First-principles data

At the r2SCAN level, amorphous Al–Y–O–N (22.8 at.% Al, 21.9 at.% Y, 31.5 at.% O and 23.8 at.% N) (remark: a learned potential made the glass) shows a static dielectric constant of 15.561.